Simulation summary

[r2SCAN+rVV10] cubic ammonium hexachloropalladate ((NH4)2PdCl6) in Fm-3m, cubic: distance to the next valence band = 0.00 eV
[r2SCAN] Rb2CuAuF8 in Immm: distance to the next valence band = 0.08 eV
[r2SCAN+rVV10] LaYS3 in Pnma: distance to the next valence band = 0.15 eV
[r2SCAN+U] orthorhombic Sr4CoTaO8 in Cmmm, orthorhombic: distance to the next valence band = 0.04 eV
[r2SCAN] Li2MgCdCl6 in R3: distance to the next valence band = 0.00 eV
[r2SCAN] Pm6WO12 in R-3: distance to the next valence band = 0.00 eV
[r2SCAN+rVV10] PdO2 in R-3m: distance to the next valence band = 0.74 eV
[r2SCAN] Rb2AgRhF6 in Fm-3m: distance to the next valence band = 0.00 eV
[r2SCAN+rVV10] HgZnTe2 in Pmc21: distance to the next valence band = 0.02 eV
[r2SCAN+rVV10] triclinic C12H14I6N2 in P-1, triclinic: distance to the next valence band = 0.13 eV
[r2SCAN+rVV10] K4PH in C2/c: distance to the next valence band = 0.00 eV
[r2SCAN] SrNb2O6 in C2/m: distance to the next valence band = 0.03 eV